Simulation summary

tetragonal FeMg4O5 (#87), ion: O, by: vacancy, directions: 1 / r2SCAN+U (on a learned potential's structures, which DFT didn't relax again where its forces were small, with any size correction from that potential's own relaxations) (remark: here with no correction for the supercell's size) / V_O hopping barrier E_mig for the easiest percolating pathway 2.49 eV